Compound  Space group  Functional  Remark  Result
tetragonal RuBe2  P4/nmm  r²SCAN  -  net magnetic moment 0.00 μB per formula unit
monoclinic cadmium(II) iodate (Cd(IO3)2)  C2/c  r2SCAN+rVV10  -  net moment per formula unit 0.00 μB
B2 YZn  -  GGA-PBEsol  -  magnetic moment 0.00 μB/formula unit
rhombohedral VSb3Se8  R-3m  r2SCAN+D3(BJ)  -  total spin moment 1.94 μB per formula unit
triclinic CuCd2(PO4)2  P-1  r2SCAN+U  the magnetic order is undecided  net moment 0.00 μB per formula unit
tetragonal SrLaAlGeO6  I-4  r²SCAN  -  net moment 0.00 μB per formula unit
HgBeSe2  P3121  r2SCAN+rVV10  -  net moment 0.00 μB/formula unit
Mo2Te3Se  P63/mmc  r2SCAN+rVV10  -  total magnetic moment per formula unit 0.00 μB
L12 Ni3In  -  HSE12  -  total spin moment 1.48 μB per formula unit
rhombohedral MgAuScO3  R3m  r²SCAN  -  magnetic moment 0.00 μB/formula unit
HfZrSe4S2  Pm  r2SCAN+rVV10  -  net moment per formula unit 0.00 μB
tetragonal RbLaSe4  P4/nbm  HSE  -  net moment per formula unit 0.00 μB
tetragonal CuAlSn2P4  I-42m  r2SCAN+rVV10  -  total spin moment per formula unit 0.00 μB
monoclinic Li2VO3  Cc  GGA-PBE  -  net moment 1.00 μB/formula unit
monoclinic CsNbSBr4  C2  rev-vdW-DF2  -  total magnetic moment 0.00 μB per formula unit
K3NaHf2Te6  C2/m  r2SCAN+rVV10  -  net magnetic moment 0.00 μB/formula unit
tetragonal CoNiCu  P4/nmm  GGA-PBEsol  -  net magnetic moment 2.07 μB per formula unit
tetragonal BaMnBiF  P4/nmm  r²SCAN  -  total magnetic moment 0.00 μB per formula unit
tetragonal Ru3Ga2Sb5  I4/mmm  r2SCAN+rVV10  -  magnetic moment per formula unit 0.00 μB
orthorhombic Fe3GaN  Cmcm  GGA-PBEsol  -  magnetic moment 4.43 μB/formula unit
triclinic Rb8Ge4Sb4O3S13I4  P1  r2SCAN+rVV10  -  magnetic moment 0.00 μB/formula unit
tetragonal RbMnPdF6  I-4m2  r²SCAN  -  total magnetic moment 0.00 μB per formula unit
hexagonal ArZrCl3  P63/mmc  r2SCAN+rVV10  -  magnetic moment 0.12 μB per formula unit
orthorhombic Ta2PtSn3  Cmmm  r²SCAN  -  net magnetic moment 0.00 μB per formula unit